DFT results

Calculations on PbMn3 (Pm-3m, #221) with r2SCAN+rVV10 (remark: not the ground state) yield a net magnetization of 3.0 μB/atom. Calculations on SnZnTi (P6_3/mmc, #194) with r2SCAN+D3(BJ)-ATM yield a net magnetization of 0.3 μB/atom.